Computed values

We ran GGA-PBEsol on La4Au3Ge in Pmm2 and found that its mean atomic volume is 27 A^3/atom.